First-principles data

CoGa2 (Fddd, orthorhombic) / DFT (r2SCAN) / Co 3d projected DOS at the Fermi level (states/eV per Co atom) 0.87 / Ga 4s projected DOS at the Fermi level (states/eV per Ga atom) 0.051 / Ga 4p projected DOS at the Fermi level (states/eV per Ga atom) 0.23
YRu2AlC (Cmcm, orthorhombic) / DFT (r2SCAN) / shear modulus 56.8 GPa / tensile modulus 153 GPa / negative ratio of transverse to axial strain 0.34 / volumetric mass density 7.02 g/cm^3 / bulk modulus B 162 GPa / universal elastic anisotropy (AU) 0.62
FrTaTeO6 (P312, trigonal) / r²SCAN shifted to the HSE06 gap / ordinary index no at 589 nm (E ⊥ c) 1.86 / real part of the refractive index for E ∥ c at 589 nm 1.76
NbRhP2 (Pnma, orthorhombic) / DFT (r2SCAN) / wavelength of the reflectance dip 600 nm / R_min at the reflectivity dip 43 %
cubic perovskite BaMoO3 (Pm-3m, cubic), Si_Mo defect, 1 in 8 / DFT (r2SCAN) (remark: doubtful) / substitutional energy -0.47 eV
ordered Ba3AsSe0.5S0.5 (P2_1/c, monoclinic) / r²SCAN+rVV10 / electron effective mass m* 4.60 mₑ
Pm-3m LaAlO3(100) on Pmc21 AlGaN2(100) [wurtzite (11-20)] / r²SCAN+rVV10 / work of separation 3.03 J m⁻² / shortest nearest-neighbor distance across the interface 1.84 Å / interfacial dipole energy -1.50 eV
MgV4O4(PO4)4 (P-1, triclinic) / r²SCAN+U / electron DOS effective mass 4.1 mₑ / Nc at 300 K 2.1e+20 per cm³ / ΔE to next CB (same spin) 0.01 eV / energy separation to the opposite-spin conduction band minimum 0.15 eV / effective hole mass 21 mₑ / valence-band density-of-states effective mass 12 mₑ
Mn5Ga3Ge2 (Cmcm, orthorhombic) / DFT (r2SCAN) / occupation n_4s per Ge atom 1.5 / Ge 4s-band center vs. EF (occupied states) -9.22 eV / occupation n_4p per Ge atom 3.1 / Ge 4p-band center vs. EF (occupied states) -3.76 eV
CuScS2 (P2/m, monoclinic) / DFT (r2SCAN) / C46 8.2 GPa
ordered Hg0.5Zn0.5Se (P-4m2, tetragonal), at 6 GPa / DFT-PBEsol / lowest optical phonon frequency at Γ (imaginary shown as negative) 16.68 cm^-1
SnSiC (P-3m1, trigonal), +3% uniaxial strain along [1-100], other dimensions held / DFT-PBEsol (remark: without LO-TO splitting) / highest Γ-point phonon frequency 824 cm^-1
Cu4AuZn (P2_1/m, monoclinic) / DFT (r2SCAN) / E_form -0.07 eV/atom
PdSn2 (I41/acd) / DFT (r2SCAN) / shear modulus 33 GPa / tensile modulus 89 GPa
Cu2CrSiSe4 (Pmn21), +1.2% biaxial strain in the (100) plane / PBEsol+DMFT / max. long-lived d moment (PM state) 4.469 Bohr magnetons / largest equal-time local magnetic moment of any d shell 4.534 Bohr magnetons
antiperovskite MgCo3C (Pm-3m) / DFT (r2SCAN) / Co–C nearest-neighbor distance 1.88 Å / Mg–Co nearest-neighbor distance 2.66 Å
Y4Ni3Pt(100) surface (Pm, monoclinic), terminated by a half layer of YNi over YNi and Ni and, on the other side, terminated by a half layer of YNi over YPt / DFT (r2SCAN) / avg. surface energy γs 1.31 J m⁻² / mean surface stress (fxx + fyy)/2 (tension positive) 1.0 N/m
Zr4AlGe (P4/mcc, tetragonal) / DFT (r2SCAN) / N(EF) 0.75 per eV per atom
ThMgGe2 (I4/mmm, tetragonal) / DFT (r2SCAN) / plasma frequency ωp 2.16 eV / root-mean-square Fermi velocity 7.02 ×10⁵ m/s / ρλ 79.4 ×10⁻¹⁶ Ω m² / minimum plasma frequency 0.90 eV / maximum plasma energy ħω_p 2.57 eV / product of bulk resistivity and mean free path (ρ0λ) along the optimal axis 57.9 ×10⁻¹⁶ Ω m²
SmPdSb (P63/mmc) / DFT (r2SCAN) / C11 171 GPa / C12 109 GPa / C13 55.2 GPa / C33 105 GPa / C44 35.5 GPa
Ba3La3As2PSe3 (Cm) / DFT-PBEsol (remark: doubtful) / electron effective mass m* 0.32 mₑ
Y2MnFeO6 (P2_1/c, monoclinic) / DFT (r2SCAN) / bulk modulus 175 GPa
CaIrSn (P4/nmm, tetragonal) / r²SCAN+rVV10 / lightness in the CIE L*a*b* color space 73 / CIE a* 1 / CIELAB b* 7 / C* 7
PdZn2In (P63/mmc) / DFT (r2SCAN) / average net Bader charge per Pd atom -0.88 e / average net Bader charge per Zn atom 0.22 e / average net Bader charge per In atom 0.45 e